Calculated properties

## single hole in the rutile polymorph of SnO<sub>2</sub> subjected to 0% and −2% strains
PBEsol+U results
self-trapping energy: 0.913 eV
hopping barrier: 0.482 eV
optical depth: 2.40 eV